{"compound": "CrN4Nb2W", "space_group": "P-3m1, #164", "method": "GGA-PBE", "remark": "not the ground state", "total spin moment per formula unit [μB]": 1.12}
{"compound": "ScGa3H", "space_group": "Pm-3m", "method": "r²SCAN", "total spin moment per formula unit [μB]": 0.00}
{"compound": "CaCdTe2", "space_group": "I-42d, #122", "method": "r2SCAN+rVV10", "total spin moment per formula unit [μB]": 0.00}
{"compound": "Cs5N3Se2", "space_group": "C2/c, #15", "method": "r²SCAN", "total spin moment per formula unit [μB]": 0.00}
{"compound": "O10TcTi4", "space_group": "I41/a, #88", "method": "r²SCAN", "total spin moment per formula unit [μB]": 0.00}
{"compound": "La3Th", "space_group": "Pm-3m, #221", "method": "r2SCAN+rVV10", "total spin moment per formula unit [μB]": 0.00}
{"compound": "Fe3Mo3Ge2", "space_group": "R32", "method": "HSE", "remark": "another spin order may be lower", "total spin moment per formula unit [μB]": 8.94}
{"compound": "AlTaN2", "space_group": "P63/mmc", "method": "r²SCAN", "total spin moment per formula unit [μB]": 0.00}